- barium tin iodide (Ba3SnI8) in C222: r2SCAN+rVV10 tin electric field gradient (Vzz) -0.73 ×10²¹ V/m², EFG asymmetry (Sn) 0.05
- Mn2GaSn in I4mm: DFT-r2SCAN computed VBM–CBM gap 0.00 eV
- amorphous Mo0.6B0.4: DFT-r2SCAN (remark: a learned potential made the glass) phonon heat capacity Cv(100 K) in the harmonic approximation 0.153 kJ/(kg K), phonon heat capacity Cv(150 K) in the harmonic approximation 0.220 kJ/(kg K), phonon heat capacity Cv(200 K) in the harmonic approximation 0.266 kJ/(kg K), phonon heat capacity Cv(250 K) in the harmonic approximation 0.299 kJ/(kg K), phonon heat capacity Cv(300 K) in the harmonic approximation 0.322 kJ/(kg K), phonon heat capacity Cv(400 K) in the harmonic approximation 0.351 kJ/(kg K)
- Cs2AgClF8 in Immm: r2SCAN shifted to the HSE06 gap direct absorption onset at α = 1 μm⁻¹ 4.22 eV, computed optical absorption onset relative to Eg 0.84 eV, direct absorption onset at α = 10 μm⁻¹ 4.93 eV, direct absorption coefficient at 589 nm 0.00 per μm, ideal solar cell efficiency η (thickness L = 0.5 μm, direct absorption) 0.1 %
- intermetallic Mg4IrPt3 in P4/mmm: DFT-r2SCAN average Bader volume of Mg 4.9 Å3, average Bader volume of Ir 25.7 Å3, average Bader volume of Pt 25.3 Å3
- Mg4W2O9 in C2/c: r2SCAN+U shifted to the HSE06 gap computed optical absorption onset relative to Eg 0.35 eV, direct absorption onset at α = 10 μm⁻¹ 4.74 eV, direct absorption coefficient at 589 nm 5.7 per μm, ideal solar cell efficiency η (thickness L = 0.5 μm, direct absorption) 16.8 %
- LaSI in R-3m: HSE06+BSE (remark: doubtful) electron–hole binding energy of the lowest direct excitonic state 0.609 eV, lowest bright exciton energy 3.457 eV, BSE refractive index at 589 nm 2.367
- C2/m Ga2O3(100) on Fd-3m Si(100): r2SCAN+rVV10 minimum atom–atom distance between film and substrate 1.64 Å
- cesium osmium oxide (Cs5OsO6) in C2/m: DFT-r2SCAN Curie–Weiss temperature -3.7 K
- SrCdOS in P6_3mc: DFT-r2SCAN average volume per atom 21.6 Å³/atom
- diamond cubic Si, complex formed by substitutional Se and substitutional Se (SeSi–SeSi): DFT-r2SCAN E(2+/1+) - E_VBM 0.41 eV, E(1+/0) - E_VBM 0.66 eV
- alpha-BaZrF6: DFT-r2SCAN conduction-band effective mass 7.40 m₀
- ordered W0.5Mo0.5S2 in P-3m1, at a temperature of 300 K: r2SCAN+rVV10 cubic anharmonic force as a percentage of the harmonic force at classical thermal displacements 12, percentage contribution of four-phonon processes to the scattering of heat-carrying phonons 4, coherences' conductivity κC as a percentage of total lattice thermal conductivity 0.00
- SrCo3(PO4)3 in Imma, at a temperature of 600 K: r2SCAN+U κ_lat (a axis) 2.1 W/(m·K), b-axis lattice thermal conductivity 2.1 W/(m·K), κL,c 2.7 W/(m·K)
- cubic Ir(100) on top of cubic ErSb(100): r2SCAN+rVV10 ideal work of separation 3.45 J m-2, minimum atom–atom distance between film and substrate 2.63 Å, junction contact potential 1.58 eV
- intermetallic Sc2Ir2Ga in Immm: DFT-r2SCAN Im ε_inter at ħω = 0.5 eV 68, Im ε_inter at ħω = 0.75 eV 38, Im ε_inter at ħω = 1 eV 20, Im ε_inter at ħω = 1.25 eV 18, Im ε_inter at ħω = 1.5 eV 15, Im ε_inter at ħω = 2 eV 12
- C13H19NO4S in P2_1: r2SCAN+rVV10 average Bader volume of C 7.6 Å3, average Bader volume of H 6.3 Å3, average Bader volume of O 17.3 Å3, average Bader volume of N 10.6 Å3, average Bader volume of S 5.8 Å3
- lithium lead bismuth chloride (LiPbBiCl6) in P-31c: r2SCAN+rVV10 shifted to the HSE06 gap direct absorption onset at α = 1 μm⁻¹ 3.96 eV, computed optical absorption onset relative to Eg 0.06 eV, direct absorption onset at α = 10 μm⁻¹ 4.44 eV, direct absorption coefficient at 589 nm 0.00 per μm, ideal solar cell efficiency η (thickness L = 0.5 μm, direct absorption) 0.0 %
- barium gallium nitride (Ba3Ga3N5) in P-1: DFT-r2SCAN minimum Ga–N interatomic distance 1.94 Å, minimum Ba–N interatomic distance 2.65 Å
- Ag4Bi3GeTe8 in R-3m: r2SCAN+rVV10 real part of the dielectric function at 633 nm 23, imaginary part of the dielectric function at 633 nm 62
- niobium molybdenum silicide (NbMo2Si6) in C222: r2SCAN+rVV10+SOC density of states N(E) averaged over approximately EF ± 0.4 eV 0.255 states/eV per atom
- Ba3MoO6 in C2/m: DFT-r2SCAN minimum Mo–O interatomic distance 1.93 Å, minimum Ba–O interatomic distance 2.58 Å
- Ba2Ca2BiSbSe in I4mm: r2SCAN+rVV10 bulk/shear modulus ratio 1.58, longitudinal wave velocity 3.66 km/s, shear wave velocity 2.14 km/s, mean sound speed 2.38 km/s, ΘD 212 K, minimum lattice thermal conductivity κ_min 0.40 W/(m·K)
- potassium bismuth neptunium sulfide (K2BiNpS4) in P2/m: r2SCAN+rVV10 computed Eg^dir 0.96 eV, computed electronic band gap Eg with SOC included 0.37 eV
- Y3Ag in P4/mmm: DFT-r2SCAN occupation n_4d per Y atom 2.1, Y 4d-band center vs. EF (occupied states) -1.10 eV, occupation n_4d per Ag atom 9.7, Ag 4d-band center vs. EF (occupied states) -5.19 eV
- Rb4Nb2Si8O23 in P-1: DFT-r2SCAN C44 32.5 GPa, C55 41.9 GPa, C66 32.4 GPa, C14 11.9 GPa, C15 11.3 GPa, C16 -0.6 GPa
- chromium vanadium molybdenum oxide (CrVMo2O6) in R3: r2SCAN+U V NQCC (absolute value) 9.26 MHz, V NQR frequency ν_NQR (highest line) 1.98 MHz
- Ta5Ge3B in P63/mcm: DFT-r2SCAN D(EF) 0.43 per eV per atom
- barium gold germanide (Ba3Au4Ge2) in C2/m: DFT-r2SCAN average Ba Bader charge 1.35 e, average Au Bader charge -0.81 e, average Ge Bader charge -0.40 e
- tantalum iridium oxide (Ta5Ir3O) in P6_3/mcm, (0001) surface plane: DFT-r2SCAN surface energy 2.49 J m-2
- chromium titanium telluride (Cr2TiTe4) in C2/m: r2SCAN+rVV10 DOS at EF with SOC 0.18 per eV per atom
- perovskite LaScO3: DFT-r2SCAN rms vibrational amplitude of O in the a direction at 298 K 0.085 Å, rms vibrational amplitude of O in the b direction at 298 K 0.086 Å, root-mean-square displacement of oxygen along the c axis at 298 K 0.082 Å